[r2SCAN+U] trigonal ScMnTlF6 [P312, no. 149]: electron density of states mass = 0.44 m_e, effective density of conduction states at 300 K = 7.2e+18 per cm³, distance to the next conduction band of its spin = 0.45 eV, distance to the conduction bottom of the other spin = 0.29 eV, hole mass = 7.1 m_e, hole density of states mass = 5.3 m_e
[r²SCAN] monoclinic LaNaCsF5 [C2/c, no. 15]: electron density of states mass = 0.60 m_e, effective density of conduction states at 300 K = 1.2e+19 per cm³, distance to the next conduction band = 0.61 eV, hole mass = 10 m_e, hole density of states mass = 15 m_e, effective density of valence states at 300 K = 1.4e+21 per cm³
[r²SCAN] triclinic ZrNa2Ge2O7 [P-1, no. 2]: electron density of states mass = 0.49 m_e, effective density of conduction states at 300 K = 8.6e+18 per cm³, distance to the next conduction band = 0.99 eV, hole mass = 5.3 m_e, hole density of states mass = 7.3 m_e, effective density of valence states at 300 K = 4.9e+20 per cm³
[r2SCAN+rVV10] hexagonal CuRb5As2 [P6_3/mmc, no. 194]: electron density of states mass = 0.26 m_e, effective density of conduction states at 300 K = 3.3e+18 per cm³, distance to the next conduction band = 0.75 eV, hole mass = 2.3 m_e, hole density of states mass = 4.4 m_e, effective density of valence states at 300 K = 2.3e+20 per cm³
[r²SCAN] tetragonal Al2SnB2O6F2 [I4_1/amd, no. 141]: electron density of states mass = 2.1 m_e, effective density of conduction states at 300 K = 7.8e+19 per cm³, distance to the next conduction band = 0.00 eV, hole mass = 4.8 m_e, hole density of states mass = 8.8 m_e, effective density of valence states at 300 K = 6.5e+20 per cm³
[r²SCAN] trigonal Nb2PuCs3O8 [P-3m1, no. 164]: electron density of states mass = 9.3 m_e, effective density of conduction states at 300 K = 7.2e+20 per cm³, distance to the next conduction band of its spin = 0.00 eV, hole density of states mass = 23 m_e, effective density of valence states at 300 K = 2.8e+21 per cm³, distance to the next valence band of its spin = 0.18 eV
[r²SCAN] trigonal YPbLiF6 [P-31c, no. 163]: electron density of states mass = 2.4 m_e, effective density of conduction states at 300 K = 9.4e+19 per cm³, distance to the next conduction band = 0.31 eV, hole mass = 1.6 m_e, hole density of states mass = 1.7 m_e, effective density of valence states at 300 K = 5.6e+19 per cm³
[r2SCAN+U+rVV10] FeBr3 [R-3]: electron density of states mass = 8.9 m_e, effective density of conduction states at 300 K = 6.7e+20 per cm³, distance to the next conduction band of its spin = 0.00 eV, hole mass = 3.6 m_e, hole density of states mass = 7.7 m_e, effective density of valence states at 300 K = 5.4e+20 per cm³
[r2SCAN+rVV10] orthorhombic AlLiRb2P2 [Ibam, no. 72]: electron density of states mass = 0.91 m_e, effective density of conduction states at 300 K = 2.2e+19 per cm³, distance to the next conduction band = 0.00 eV, hole mass = 1.9 m_e, hole density of states mass = 3.7 m_e, effective density of valence states at 300 K = 1.8e+20 per cm³
[r²SCAN] rhombohedral Cs3B12H12I [R-3m, no. 166]: electron density of states mass = 0.43 m_e, effective density of conduction states at 300 K = 7e+18 per cm³, distance to the next conduction band = 0.33 eV, hole mass = 1.8 m_e, hole density of states mass = 11 m_e, effective density of valence states at 300 K = 9.1e+20 per cm³
[r²SCAN] monoclinic AuGeP2O8 [C2/m, no. 12]: electron density of states mass = 5.4 m_e, effective density of conduction states at 300 K = 3.1e+20 per cm³, distance to the next conduction band of its spin = 3.11 eV, hole mass = 3.5 m_e, hole density of states mass = 3.8 m_e, effective density of valence states at 300 K = 1.8e+20 per cm³
[r²SCAN] triclinic CsH3P2O6 [P-1, no. 2]: electron density of states mass = 1.6 m_e, effective density of conduction states at 300 K = 4.9e+19 per cm³, distance to the next conduction band = 0.09 eV, hole mass = 21 m_e, hole density of states mass = 16 m_e, effective density of valence states at 300 K = 1.5e+21 per cm³
[r²SCAN] Sr2GaSbO6 [Fm-3m]: electron density of states mass = 0.23 m_e, effective density of conduction states at 300 K = 2.8e+18 per cm³, distance to the next conduction band = 4.07 eV, hole mass = 1.8 m_e, hole density of states mass = 5.1 m_e, effective density of valence states at 300 K = 2.9e+20 per cm³
[r²SCAN] orthorhombic CuNaS2 [Pnnm, no. 58]: electron density of states mass = 4.6 m_e, effective density of conduction states at 300 K = 2.5e+20 per cm³, distance to the next conduction band = 0.00 eV, hole mass = 2.4 m_e, hole density of states mass = 4.7 m_e, effective density of valence states at 300 K = 2.5e+20 per cm³
[r²SCAN] cubic Zn4P6N12Te [I-43m, no. 217]: electron density of states mass = 2.4 m_e, effective density of conduction states at 300 K = 9.1e+19 per cm³, distance to the next conduction band = 0.00 eV, hole mass = 3.5 m_e, hole density of states mass = 17 m_e, effective density of valence states at 300 K = 1.7e+21 per cm³
[r2SCAN+rVV10] tetragonal MnTl2SiSe4 [I-42m, no. 121]: electron density of states mass = 0.34 m_e, effective density of conduction states at 300 K = 5e+18 per cm³, distance to the next conduction band of its spin = 1.66 eV, hole mass = 1.7 m_e, hole density of states mass = 4.5 m_e, effective density of valence states at 300 K = 2.4e+20 per cm³
[r2SCAN+rVV10] monoclinic SnHgAg2Te2S2 [C2, no. 5]: electron density of states mass = 0.077 m_e, effective density of conduction states at 300 K = 5.3e+17 per cm³, distance to the next conduction band = 1.94 eV, hole mass = 0.73 m_e, hole density of states mass = 1.4 m_e, effective density of valence states at 300 K = 4e+19 per cm³
[r²SCAN] orthorhombic YSb3O9 [Cmcm, no. 63]: electron density of states mass = 0.37 m_e, effective density of conduction states at 300 K = 5.7e+18 per cm³, distance to the next conduction band = 1.14 eV, hole mass = 2.1 m_e, hole density of states mass = 4.5 m_e, effective density of valence states at 300 K = 2.4e+20 per cm³
[r²SCAN] Tl3Sc2US6 [C2/m]: electron density of states mass = 1.4 m_e, effective density of conduction states at 300 K = 4.2e+19 per cm³, distance to the next conduction band of its spin = 0.10 eV, hole mass = 14 m_e, hole density of states mass = 12 m_e, effective density of valence states at 300 K = 1.1e+21 per cm³
[r²SCAN] cubic RuZrTe [F-43m, no. 216]: electron density of states mass = 0.58 m_e, effective density of conduction states at 300 K = 1.1e+19 per cm³, distance to the next conduction band = 0.52 eV, hole mass = 0.76 m_e, hole density of states mass = 3.2 m_e, effective density of valence states at 300 K = 1.4e+20 per cm³
[r2SCAN+rVV10] NaCs2SbCl6 double perovskite: electron density of states mass = 1.6 m_e, effective density of conduction states at 300 K = 5.2e+19 per cm³, distance to the next conduction band = 0.71 eV, hole mass = 2.5 m_e, hole density of states mass = 8.4 m_e, effective density of valence states at 300 K = 6.1e+20 per cm³
[r2SCAN+rVV10] tetragonal HfTl2I5Cl [I4mm, no. 107]: electron density of states mass = 1.3 m_e, effective density of conduction states at 300 K = 3.7e+19 per cm³, distance to the next conduction band = 0.26 eV, hole mass = 0.75 m_e, hole density of states mass = 2.3 m_e, effective density of valence states at 300 K = 8.6e+19 per cm³
[r2SCAN+rVV10] monoclinic PuAcNa2Se4 [P2/m, no. 10]: electron density of states mass = 8.6 m_e, effective density of conduction states at 300 K = 6.3e+20 per cm³, distance to the next conduction band of its spin = 0.00 eV, distance to the conduction bottom of the other spin = 0.96 eV, hole mass = 6.0 m_e, hole density of states mass = 2.6 m_e
[r2SCAN+U+rVV10] Li2MoCl6 [R-3]: electron density of states mass = 1.2 m_e, effective density of conduction states at 300 K = 3.3e+19 per cm³, distance to the next conduction band of its spin = 2.80 eV, distance to the conduction bottom of the other spin = 1.30 eV, hole mass = 2.8 m_e, hole density of states mass = 4.9 m_e
[r²SCAN] cubic Mg3B7O13Cl [F-43c, no. 219]: electron density of states mass = 0.60 m_e, effective density of conduction states at 300 K = 1.2e+19 per cm³, distance to the next conduction band = 1.33 eV, hole mass = 11 m_e, hole density of states mass = 17 m_e, effective density of valence states at 300 K = 1.8e+21 per cm³
[r²SCAN] monoclinic TlYC2O6 [C2/c, no. 15]: electron density of states mass = 2.5 m_e, effective density of conduction states at 300 K = 1e+20 per cm³, distance to the next conduction band = 0.10 eV, hole mass = 2.2 m_e, hole density of states mass = 3.8 m_e, effective density of valence states at 300 K = 1.9e+20 per cm³
[r2SCAN+U] rhombohedral CoTl3Na3F8 [R-3m, no. 166]: electron density of states mass = 0.55 m_e, effective density of conduction states at 300 K = 1e+19 per cm³, distance to the next conduction band of its spin = 1.12 eV, distance to the conduction bottom of the other spin = 0.01 eV, hole mass = 19 m_e, hole density of states mass = 13 m_e
[r2SCAN+rVV10] tetragonal Bi2Eu2KRb [P4mm, no. 99]: electron density of states mass = 0.46 m_e, effective density of conduction states at 300 K = 7.9e+18 per cm³, distance to the next conduction band of its spin = 0.14 eV, distance to the conduction bottom of the other spin = 0.06 eV, hole density of states mass = 40 m_e, effective density of valence states at 300 K = 6.4e+21 per cm³
[r2SCAN+U] BaCu4VO(PO4)4 [P4212]: electron density of states mass = 20 m_e, effective density of conduction states at 300 K = 2.3e+21 per cm³, distance to the next conduction band of its spin = 0.00 eV, hole density of states mass = 18 m_e, effective density of valence states at 300 K = 2e+21 per cm³, distance to the next valence band of its spin = 0.00 eV
[r²SCAN] rhombohedral CoAgS2 [R-3m, no. 166]: electron density of states mass = 1.5 m_e, effective density of conduction states at 300 K = 4.8e+19 per cm³, distance to the next conduction band = 1.62 eV, hole mass = 1.8 m_e, hole density of states mass = 4.7 m_e, effective density of valence states at 300 K = 2.5e+20 per cm³
[r²SCAN] tetragonal OsKF8 [P4/nmm, no. 129]: electron density of states mass = 25 m_e, effective density of conduction states at 300 K = 3.2e+21 per cm³, distance to the next conduction band of its spin = 0.00 eV, hole density of states mass = 27 m_e, effective density of valence states at 300 K = 3.5e+21 per cm³, distance to the next valence band of its spin = 0.00 eV
[r²SCAN] apatite-type barium bromide phosphate: electron density of states mass = 0.64 m_e, effective density of conduction states at 300 K = 1.3e+19 per cm³, distance to the next conduction band = 0.15 eV, hole mass = 8.6 m_e, hole density of states mass = 12 m_e, effective density of valence states at 300 K = 1e+21 per cm³